Computed values

a-Si0.59Al0.41O1.37N0.28 by HSE06 hybrid DFT (remark: a learned potential made the glass) => calculated gap with tail states 4.628 eV
a-Si0.51Y0.39Ti0.1O0.96N0.56 by HSE06 hybrid DFT (remark: a learned potential made the glass) => calculated gap with tail states 3.619 eV
amorphous Si79Sr21 oxynitride with 23% N by HSE06 hybrid DFT (remark: a learned potential made the glass) => calculated gap with tail states 4.578 eV
a-SiO2–La2O3–MgO (84.2 mol% SiO2, 5.3 mol% La2O3, 10.5 mol% MgO) by HSE06 hybrid DFT (remark: a learned potential made the glass) => calculated gap with tail states 5.697 eV